Calculated properties

Sr5(AsO4)3Cl [P63/m, hexagonal] | r2SCAN | band center of the strongest IR absorption 811 cm-1 | IR intensity of the most intense mode 2968 km/mol | total IR intensity 9652 km/mol | max. polar LO freq. 876 cm-1
CaBi2F12 [P-1, triclinic] | r2SCAN+rVV10 | C44 11.9 GPa | C55 16.1 GPa | C66 7.1 GPa | C14 3.8 GPa | C15 -1.8 GPa | C16 -0.9 GPa
InAlP2 [I-42d], Al 2p core level, reference: aluminium, in space group 225 | r2SCAN | core-level binding energy referenced to the VBM 72.50 eV | core-electron binding energy shift (ΔCEBE) -0.20 eV | initial-state core-level shift -0.97 eV | final-state contribution to the CLS 0.78 eV
PdTeIBr [P-1, triclinic] | r2SCAN+SOC | spin splitting of the valence band 0.00 meV | valence-band spin-splitting coefficient α 0.00 eV Å | conduction band spin-splitting energy 0.00 meV | CB spin-splitting coefficient α 0.00 eV Å
SrMg2Co4Si4 [I-42m, tetragonal], under an applied pressure of 5 GPa | LDA | DOS near EF (about ±0.4 eV) 0.497 states/eV per atom
Mn2GaSi [P-31m, trigonal] | r2SCAN | highest magnetic moment on any atom 3.30 μB | saturation magnetization 1.20 T | absolute value of the spin polarization at EF 9 % | FM stabilisation energy against the most favourable competing order 5 meV per magnetic atom
W3Fe [Fm-3m, cubic] | AM05 (remark: not the ground state; without LO-TO splitting) | top zone-centre optical mode 208 cm-1
SiS2 [P21/c], interstitial S, in the growth that favours it most | r2SCAN+rVV10 with HSE06 band edges | formation energy (EF = Eg/2) 0.96 eV
monoclinic Co4Al13 [C2/m] | r2SCAN | ΔHf -0.34 eV per atom
InTeI [P21/c, monoclinic], absolute temperature 300 K | r2SCAN+rVV10 | median heat-carrier speed in the most thermally conductive direction 0.85 km/s | median lifetime of phonons carrying heat along the best-conducting direction 8.9 ps
CaTi2IrO8 [Cmmm] | r2SCAN | formation energy relative to the convex hull 105 meV/atom | energy of cohesion 5.85 eV per atom | theoretical density 5.53 g/cm³ | energy of formation including the spin-orbit interaction -2.417 eV per atom
Sr2PbCdCl8 [P2/m, monoclinic] | HSE06 | theoretical minimum direct energy gap 5.06 eV | theoretical band-gap energy (incl. SOC) 4.32 eV | theoretical lowest direct bandgap including spin-orbit interaction 4.51 eV